Au2Sr4BaO8 (space group I4/mmm), fluorine-on-oxygen substitution, optimal growth conditions for forming the defect / r2SCAN with HSE06 band edges / formation energy with Fermi level at valence band top (charge +1) -0.15 eV / formation energy with Fermi level at valence band top (charge 0) 1.71 eV / formation energy with Fermi level at valence band top (charge -1) 3.30 eV
LiScO2 (lithium scandate) (space group I41/amd), vacancy on the scandium sublattice, optimal growth conditions for forming the defect / r2SCAN with HSE06 band edges (remark: further charges may be stable) / formation energy with Fermi level at valence band top (charge +1) 4.33 eV / formation energy with Fermi level at valence band top (charge 0) 5.63 eV / formation energy with Fermi level at valence band top (charge -1) 7.26 eV / formation energy with Fermi level at valence band top (charge -2) 7.77 eV / formation energy with Fermi level at valence band top (charge -3) 9.51 eV
In4Sc2O9 (space group P-3c1), tin-on-indium substitution, defect at 4d (1/3, 2/3, 0.31), optimal synthesis conditions for its formation / r2SCAN with HSE06 band edges / formation energy with Fermi level at valence band top (charge +1) -3.16 eV / formation energy with Fermi level at valence band top (charge 0) 0.82 eV
Ga2TeSe4 (space group I4/m), vacancy on the gallium sublattice, optimal growth conditions for forming the defect / r2SCAN+rVV10 with HSE06 band edges (remark: further charges may be stable) / formation energy with Fermi level at valence band top (charge -3) 3.68 eV